First-principles data

ordered Sb2Se0.5Te2.5 (Imm2, No. 44); SevenNet-0 (machine-learned potential); cell volume 640.7 Å³; number of atoms in the cell 20
Ag1 B1 O4 Pb1 (I-4, No. 82); MS-PBEl; cell volume 202.4 Å³; number of formula units Z 2
LiAsO3 (C2/c); r²SCAN; cell volume 463.6 Å³; number of formula units Z 8; volume per atom 11.59 Å³
Al2 Mn3 Nb1 (P4/mmm, No. 123); rMS-RPBEl (remark: doubtful); cell volume (Z = 1) 83.18 Å³; volume per atom 13.86 Å³